At the r2SCAN+rVV10 level, Rb2B2S5 (Pnma) shows a mean electron effective mass of 1.90 electron masses.
According to r2SCAN, PdP2 (C2/c) has a mean electron effective mass of 0.21 electron masses.
According to r2SCAN+U, V(OH)F (P212121) has a mean electron effective mass of 0.52 electron masses.
At the optB88-vdW level, Cs2NaLiTeSe (I212121) shows a mean electron effective mass of 0.24 electron masses.
According to PBEsol, Be2HgSSe2 (Cmc21) has a mean electron effective mass of 0.24 electron masses.
According to r2SCAN+rVV10, LaUSe4 (C2/m) has a mean electron effective mass of 7.50 electron masses.
According to r2SCAN+rVV10, RbThSe2Cl (P21/m) has a mean electron effective mass of 1.10 electron masses.
At the PBEsol+D3(BJ) level, CsLaTe2 (R3m) shows a mean electron effective mass of 0.62 electron masses.
At the r2SCAN+rVV10 level, CsNa2Bi (Pmmn) shows a mean electron effective mass of 0.11 electron masses.
According to r2SCAN, Rb2BiSbO4 (C2) has a mean electron effective mass of 0.89 electron masses.
At the r2SCAN+rVV10 level, Cs3BiO3 (P213) shows a mean electron effective mass of 1.80 electron masses.
At the TPSS level, KBaSb (P63/mmc) shows a mean electron effective mass of 0.30 electron masses.
At the mBEEF level, a two-dimensional structure of HgTeCl (P-1) (2 layers) shows a mean electron effective mass of 0.23 electron masses.
According to HSE06, Ti3GeN4O2 (P1) (remark: doubtful) has a mean electron effective mass of 2.18 electron masses.
According to r2SCAN+rVV10, GaSeCl (Pnnm) has a mean electron effective mass of 0.32 electron masses.
At the r2SCAN-L level, Ga3Al2AsSb4 (Imm2) shows a mean electron effective mass of 0.05 electron masses.
At the r2SCAN+rVV10 level, Rb2BiNpSe4 (P2/m) shows a mean electron effective mass of 0.37 electron masses.
At the r2SCAN+U level, CrV3(PO4)6 (R3) shows a mean electron effective mass of 8.70 electron masses.
According to PBEsol+D3(BJ), La2PbI2 (R-3m) (remark: doubtful: the gap is so narrow that the bands may be inverted) has a mean electron effective mass of 0.32 electron masses.
At the LDA level, SnPtS3Se (Cm) shows a mean electron effective mass of 0.40 electron masses.
According to r2SCAN+rVV10, Pb2Hg2Se3Te (P3m1) has a mean electron effective mass of 0.17 electron masses.
According to HLE17, SiCl3 (R-3) (-0.8% biaxial strain in the (0001) plane) has a mean electron effective mass of 2.21 electron masses.
At the mBJ level, ZrRhP (F-43m) shows a mean electron effective mass of 0.40 electron masses.
According to HSE06, Li2AcBS4 (I-42m) has a mean electron effective mass of 0.43 electron masses.
According to WC, PbTiO3 (Amm2) has a mean electron effective mass of 0.81 electron masses.
At the r2SCAN+rVV10 level, Na2ZnHf2Se6 (C2/m) shows a mean electron effective mass of 0.69 electron masses.
At the MVS level, LuGa2N3 (Imm2) shows a mean electron effective mass of 0.25 electron masses.
According to r2SCAN+U+rVV10, Mn3F8 (Cc) has a mean electron effective mass of 10.00 electron masses.
At the HSE06 without spin-orbit coupling, over all directions level, InSiAsS (R3m) (carriers: electrons) shows a mean electron effective mass of 0.35 electron masses.
At the HSE06 level, NaScAg2Cl6 (R3) (at 6 GPa) (remark: doubtful) shows a mean electron effective mass of 2.43 electron masses.
At the PBEsol level, Rb4CuAgP2 (Cm) shows a mean electron effective mass of 0.40 electron masses.
At the r2SCAN level, Mg2Be3SSe4 (R3m) shows a mean electron effective mass of 0.39 electron masses.